Calculated properties

cubic HfSnO4 (F-43m, no. 216) was studied in MACE-MPA-0 (machine-learned potential), where its unit cell volume equals 722.6 Å³ and its number of atoms in the cell equals 24.